First-principles data

crystal	space group	case	functional	remark	formation energy [eV]
monoclinic GeHf3O8	P2/m	neutral germanium-on-hafnium antisite defect (site 2 of 2), 24-atom supercell, referenced to the pure elements	MACE-MPA-0+D3(BJ) (machine-learned potential)	-	6.29
MgRhCu2	P4/mmm	neutral Cu-on-Rh antisite, 32-atom cell, from the pure elements	DFT-r2SCAN	-	0.31
tetragonal Cr2Pd9Sb	P4/mmm	neutral interstitial carbon atom, 24-atom supercell, referenced to the pure elements	MS-PBEl	doubtful: it includes the strain energy of another functional's geometry	1.54
monoclinic N2Se3Tb4	C2/m	neutral terbium monovacancy, under Tb-rich conditions, 4i site with fractional coordinates 0.44, 0, 0.15	DFT-r2SCAN	-	8.75
tetragonal Ba4In2S5Te2	P4/mbm	neutral sulfur monovacancy, sulfur-rich environment, crystallographic site 8k at (x, y, z) = (0.34, 0.84, 0.2)	r²SCAN+rVV10	-	2.59
Ge2C	I41/amd	neutral Ge interstitial, 30-atom cell, C-rich	DFT-PBEsol	-	1.49
rhombohedral OPYZn	R-3m	neutral oxygen monovacancy, μ_O at the O-rich limit	DFT-r2SCAN	-	6.49
rhombohedral Au2InSbSn2	R3m	neutral gold-on-tin antisite defect (next to 4 Au, 3 Sb and 3 Sn), 24-atom supercell, referenced to the pure elements	DFT-PBEsol	doubtful	0.13
V4MoCr3	Pmmm	neutral Cr vacancy (14-fold site), 32-atom cell, from the pure elements	DFT-r2SCAN	-	2.88
tetragonal F6NaPdTl2	I4/mmm	neutral palladium self-interstitial, 30-atom supercell, referenced to the pure elements	DFT-HSE06	doubtful: it includes the strain energy of another functional's geometry	0.66
tetragonal Ag2Au4Ca	I4/mmm	neutral silver self-interstitial, 28-atom supercell, referenced to the pure elements	DFT-HSE06	doubtful: it includes the strain energy of another functional's geometry	2.54
tetragonal Ge2La2Sn	P4/mbm	neutral tin-on-germanium antisite defect, 30-atom supercell, referenced to the pure elements	PET-MAD-S 1.6 (machine-learned potential)	-	0.33
tetragonal AgPd5	P4/mmm	neutral palladium monovacancy (site 2 of 3), in the palladium-rich limit, using a cell of 54 atoms	DFT-r2SCAN	-	1.30
rhombohedral KO8P2Sb	R-3	neutral phosphorus monovacancy, μ_P at the P-rich limit	DFT-r2SCAN	-	11.69
hexagonal GeHfIr	P63mc	neutral iridium monovacancy, 36-atom supercell, referenced to the pure elements	r²SCAN+SOC	doubtful: it includes the strain energy of another functional's geometry	1.86
rhombohedral B2O6PbZr	R-3	neutral boron monovacancy, 30-atom supercell, referenced to the pure elements	DFT-HSE06	-	11.01